Calculated properties

## CaRhPdGe₂ (space group I4̄m2)
r2SCAN results
conventional cell volume (10 atoms): 181.7 Å³